Q: What does DFT-HSE06 give for Sr₄ThN₄ (space group #12)?
A: The calculated Eg (direct) is 0.56 eV, the calculated Eg^SOC is 0.23 eV and the calculated SOC-corrected minimum direct gap is 0.50 eV.